Q: What does r2SCAN+D3 give for magnesium ferrite in Imma, #74 (remark: D3 may have made this false)?
A: The spin moment of Fe is 3.79 μB.
Experiment gives MgFe2O4 (spinel, Fd-3m) an ordered moment of 2.48 μB (for Fe, Fe3+ on octahedral B site, 14 mol% Mg on A sites, neutron diffraction).